Simulation summary

monoclinic InSb6Sc3Y2 in Cm
functional: PET-OMat-S (machine-learned potential)
conventional cell volume: 667.3 Å³
number of formula units Z: 2

orthorhombic Cu2RbTaTe4 in Ama2
functional: GGA-PBE
conventional cell volume: 1056 Å³
number of atoms in the cell: 32

TaGaAs in P4/nmm
functional: r2SCAN+SOC
conventional cell volume: 101.2 Å³
number of formula units Z: 2

Li2PdO2 in Immm
functional: r2SCAN+rVV10
conventional cell volume: 101.8 Å³
number of formula units Z: 2

orthorhombic CuAlTe2 (copper aluminum telluride) in Pmn2_1
functional: SG4
conventional cell volume: 214.9 Å³
number of formula units Z: 2
volume per atom: 26.86 Å³

orthorhombic Ba4In3Si in Pmm2
functional: r²SCAN
conventional cell volume: 315.0 Å³
number of atoms in the cell: 8
volume per atom: 39.37 Å³

monoclinic As4Au4Ca3Sr in C2/m
functional: SevenNet-l3i5 (machine-learned potential)
conventional cell volume: 569.0 Å³
number of formula units Z: 2

hexagonal C2MoSi in P6_3mc
functional: PET-OMat-S (machine-learned potential)
conventional cell volume (8 atoms): 92.92 Å³
volume per atom: 11.61 Å³

hexagonal CoMo3Zr2 in P6_3/mmc
functional: r²SCAN
conventional cell volume (12 atoms): 206.4 Å³
volume per atom: 17.20 Å³

orthorhombic HfO2 (hafnium dioxide) in Pbca
functional: MACE-MPA-0 (machine-learned potential)
conventional cell volume: 318.8 Å³
number of atoms in the cell: 24

monoclinic Ni15O48RhSr16 in Cm
functional: r2SCAN+U
conventional cell volume (160 atoms): 1941 Å³
volume per atom: 12.13 Å³

orthorhombic PbTi2 in Cmcm
functional: GGA-PBEsol
conventional cell volume (12 atoms): 221.8 Å³
volume per atom: 18.49 Å³

GaInAsSb in R3m
functional: GGA-PBE
conventional cell volume (hexagonal axes): 363.6 Å³
number of formula units Z: 3

KCu3S2 in R-3m
functional: r²SCAN
conventional cell volume (hexagonal axes, 18 atoms): 325.5 Å³

monoclinic Al2NaO6W in C2/c
functional: r2SCAN+U
conventional cell volume (Z = 4): 458.8 Å³
volume per atom: 11.47 Å³

orthorhombic Bi3InSe6 in Cmc2_1
functional: HSE06
conventional cell volume (40 atoms): 1174 Å³
volume per atom: 29.35 Å³

PtAg in P4/mmm
functional: EAM (force field)
conventional cell volume (Z = 1): 30.63 Å³
volume per atom: 15.31 Å³

NaAg2Tl3S6 in C2/m
functional: r²SCAN
conventional cell volume: 511.7 Å³
number of formula units Z: 2

LaTlS2 in R3m
functional: GGA-PBEsol
conventional cell volume (hexagonal axes, 12 atoms): 338.3 Å³

CaTiTa3V2Co2Ru4Sb7 in R3m
functional: r²SCAN
conventional cell volume (hexagonal axes): 1180 Å³
number of formula units Z: 3

B2 CoAl in Pm-3m
functional: GGA-PBEsol
conventional cell volume (Z = 1): 22.49 Å³

tetragonal AsGaIn2P2 in I-4m2
functional: GGA-PBEsol
conventional cell volume (12 atoms): 292.6 Å³

trigonal Cd2S3SeZn2 in P3m1
functional: Stillinger-Weber (force field)
conventional cell volume (8 atoms): 182.9 Å³

tetragonal CCd2Co6N in P4/mmm
functional: SevenNet-0 (machine-learned potential)
conventional cell volume: 111.0 Å³
number of formula units Z: 1

triclinic C5H16Cl2O9P2Zn in P-1
functional: r2SCAN+rVV10
conventional cell volume: 686.7 Å³
number of atoms in the cell: 70

hexagonal Hf2N4NbZr in P-6m2
functional: PET-MAD-S 1.6 (machine-learned potential)
conventional cell volume: 91.27 Å³
number of formula units Z: 1

monoclinic Mg3N6Ti2Zr in C2/m
functional: BLYP
conventional cell volume: 258.7 Å³
number of formula units Z: 2

monoclinic Ga2N5Sc3 in C2/m
functional: PET-OMAD-S+D3(BJ) (machine-learned potential)
conventional cell volume: 205.3 Å³
number of formula units Z: 2
volume per atom: 10.26 Å³

VTi2SiC4 in P3m1
functional: GGA-PBEsol
conventional cell volume: 94.01 Å³
number of formula units Z: 1
volume per atom: 11.75 Å³

monoclinic CeCs2F6 in C2/c
functional: r2SCAN+rVV10
conventional cell volume (Z = 4): 680.0 Å³

cubic HgLaRh4 in F-43m
functional: BEEF-vdW
conventional cell volume: 446.6 Å³
number of formula units Z: 4
volume per atom: 18.61 Å³

orthorhombic Ti3Zn in Pmm2
functional: GGA-PBE
conventional cell volume (4 atoms): 65.98 Å³